Computed values

* CoPtNiAl3 (P4mm): SevenNet-l3i5 (machine-learned potential) c44 66.16 GPa, polycrystalline Poisson's ratio ν (Hill average) 0.401, longitudinal wave velocity of the polycrystalline aggregate 5.229 km/s, aggregate shear-wave velocity V_S 2.122 km/s, Debye temperature from elastic constants 305.4 K
* TlLaSe2 (R-3m), start: r²SCAN: G0W0 from r²SCAN minimum direct G0W0 band gap (r2SCAN starting point) 2.95 eV, energy difference between the lowest direct and fundamental quasiparticle gaps (G₀W₀, r²SCAN starting point) 0.54 eV
* GeTe (Ibam), ultrathin sheet, 2 layers: rev-vdW-DF2 mean nearest-neighbour (NN) spacing 2.770 angstrom, thickness d from the bottommost to the topmost atom 10.39 angstrom, avg. interlayer spacing 6.898 angstrom
* K2P3 (Fmmm): LAK crystallographic density D_x 1.99 g/cm^3, formation energy ΔE_cp relative to the most competing phases -42 meV/atom